We ran PET-OMat-S (machine-learned potential) on SiGe (C2/m) and found that its unit cell volume is 351.2 Å³ and its number of formula units Z is 8.